Simulation summary

HSE06 + spin-orbit coupling run on Si/Si0.875Sn0.125 on Si(001) finished: calculated bandgap of Si = 1.12 eV, calculated bandgap of Si0.875Sn0.125 = 0.600 eV
HSE06 + spin-orbit coupling run on GaN/In0.25Al0.75N on GaN(0001) finished: calculated bandgap of GaN = 3.223 eV, calculated bandgap of In0.25Al0.75N = 3.569 eV
a dielectric-dependent hybrid + spin-orbit coupling run on interface of LaAlxLu1−xO3 (x = 0.75) with KNbO3 (substrate: SrTiO3(001)) finished: calculated bandgap of LaAl0.75Lu0.25O3 = 6.045 eV, calculated bandgap of KNbO3 = 2.983 eV